Task: estimate the r²SCAN result for YInSn (space group Cmcm).
Answer: elastic constant (C11) 109 GPa, elastic constant (C12) 31.2 GPa, elastic constant (C13) 63.7 GPa, elastic constant (C22) 91.9 GPa, elastic constant (C23) 27.5 GPa and elastic constant (C33) 112 GPa

Task: estimate the r²SCAN result for Sr2Rh2Cu3 (space group C2/m).
Answer: elastic constant (C46) 4.2 GPa